Simulation summary

compound & symmetry & system & theory & remark & result & experiment \\
\hline
1L-SnS/Pd(111) interface & - & - & r2SCAN+rVV10 & - & work of separation without relaxation 1.96 J m-2; interfacial spacing 2.16 angstrom; WF of the contact 5.35 eV; vacuum level with the sheet relative to that without it -1.23 eV & - \\
monoclinic EuLuAuTe$_3$ & P2$_1$/m, No. 11 & - & r2SCAN+rVV10 & - & saturation magnetisation μ_0M_s 0.47 T; P(E$_F$) 84 % & - \\
Y8IrIn2 & C2/m & - & r2SCAN meta-GGA & - & (ρλ)_max (worst transport axis) 44.7 ×10⁻¹⁶ Ω m² & - \\
ErH3O3(0001) surface & P63/m, No. 176 & 3.5 Å film & HSE06 hybrid DFT & not the ground state & net spin moment 0.4 μB per atom & - \\
orthorhombic Ca$_2$B$_2$O$_5$ & P2$_1$2$_1$2$_1$, No. 19 & - & r2SCAN meta-GGA & - & shear modulus 41.8 GPa; E 109 GPa; Poisson's ratio σ 0.30; D$_{calc}$ 2.79 g/cm³; bulk modulus 90.2 GPa; A^U 0.35 & Ca2B2O5 (P21/c): density = 2.85 g/cm³ \\
Ba2CdUO6 & Fm-3m & - & r2SCAN meta-GGA & - & bulk modulus B 115 GPa & - \\
hexagonal Y$_3$CuGeS$_7$ & P6$_3$, No. 173 & vacant Cu site, at the defect's most favorable μ limit & r2SCAN with HSE06 band edges & - & defect formation energy at the valence band maximum (q = +1) 0.64 eV; defect formation energy at the valence band maximum (q = -1) 1.26 eV & - \\
orthorhombic Sr$_2$Y$_2$Cu$_2$O$_7$ & Ima2, No. 46 & - & r2SCAN meta-GGA & - & valence-band separation E$_{v1}$ − E$_{v2}$ within the VBM spin channel 0.00 eV & - \\
monoclinic CsMgSbS$_3$ & P2$_1$/m, No. 11 & - & r2SCAN+rVV10 & - & mean atoms-in-molecules (AIM) charge on Cs 0.82 e; mean atoms-in-molecules (AIM) charge on Mg 1.66 e; mean atoms-in-molecules (AIM) charge on Sb 1.27 e; mean atoms-in-molecules (AIM) charge on S -1.25 e & - \\
rhombohedral CsKSe$_6$At$_2$ & R3, No. 146 & - & DFT (PBEsol) & - & volume 46 A^3/atom & - \\
trigonal SrMg$_2$N$_2$ & P$\bar{3}$m1, No. 164 & C atom occupying a N lattice site, at the defect's most favorable μ limit & r2SCAN with HSE06 band edges & - & defect formation energy at the valence band maximum (q = +3) 1.92 eV; defect formation energy at the valence band maximum (q = +2) 1.92 eV; defect formation energy at the valence band maximum (q = 0) 2.89 eV; defect formation energy at the valence band maximum (q = -1) 4.35 eV & - \\
tetragonal Cd$_2$AsI & I$\bar{4}$2d, No. 122 & - & r2SCAN+rVV10 & - & net spin moment 0.0 μB per atom & - \\
tetragonal Ba$_2$Mg & I4/mmm, No. 139 & - & r2SCAN meta-GGA & - & volume 51 A^3/atom & - \\
hexagonal FrScSe$_2$ & P6$_3$/mmc, No. 194 & - & SG4 & - & Voigt–Reuss–Hill shear modulus 25.09 GPa; Hill Young's modulus E$_H$ 62.76 GPa; single-crystal elastic constant C11 69.76 GPa; single-crystal elastic constant C12 25.23 GPa; single-crystal elastic constant C13 24.50 GPa & - \\
monoclinic CdTiSiO$_5$ & C2/c, No. 15 & - & r2SCAN meta-GGA & - & formation energy -2.7 eV atom⁻¹ & - \\
orthorhombic Zn$_2$Cd$_2$SSe$_2$Te & Amm2, No. 38 & - & HSE12 & - & harmonic mean of the directional hole effective masses 0.291 m₀ & - \\